Computed values

According to DFT-r2SCAN, rhombohedral LaGaO₃ has a largest principal value of the lattice thermal conductivity tensor at 300 K calculated with the r²SCAN functional of 4.02 W m-1 K-1.